Calculations on electrons in Cs2TiF6 in Fm-3m with r2SCAN with spin–orbit coupling (remark: The electrons are so heavy that they may hop rather than move in bands, which the calculation assumes) yield a peak thermoelectric power factor per relaxation time at room temperature of 2.3 ×10¹⁰ W/(m K² s), a peak thermoelectric power factor per relaxation time at 600 K of 1.3 ×10¹⁰ W/(m K² s) and a peak thermoelectric power factor per relaxation time at 900 K of 0.89 ×10¹⁰ W/(m K² s).